crystal; space group; case; functional; wave-like tunneling fraction of the lattice thermal conductivity at 300 K from the Boltzmann transport equation in r2SCAN with the mass of one element altered [%]; r2SCAN BTE 4ph share of heat-carrying phonon scattering at T = 300 K with mass substitution on one element [%]; Λ_50 at 300 K (phonon BTE, r2SCAN, mass of one element changed) [nm]; r2SCAN phonon thermal conductivity in the a direction at 300 K from Boltzmann transport theory with one element's mass artificially altered [W/mK]; κ_l,b (300 K, BTE, r2SCAN, mass substitution on one element) [W/mK]; κ_ph ∥ c (300 K, phonon BTE, DFT-r2SCAN, modified mass for one element) [W/mK]
Li2SiSe3; Cc; temperature: 300, mass of: Li, mass: 63.5; Boltzmann equation in r²SCAN+rVV10, with Li's mass set to 63.5; 9.20; 12.0; 50.9; 1.54; 1.69; 2.04